DFT results

Within r²SCAN, the strontium calcium nitride SrCaN (space group C2/m) is found to have a temperature coefficient of resistance (TCR) at room temperature of 0.40 % per K, a ρ(77 K) of 1.2 uOhm cm, a 8 nm wire resistivity at room temperature along the best of three axes of 26 uOhm cm, a current-weighted carrier mean free path ℓ (300 K) of 37 nm, a Drude lifetime τ<sub>D</sub> at room temperature of 69 fs and an electronic heat conductivity λ<sub>e</sub> at room temperature by the Wiedemann–Franz–Lorenz law of 74 W m-1 K-1.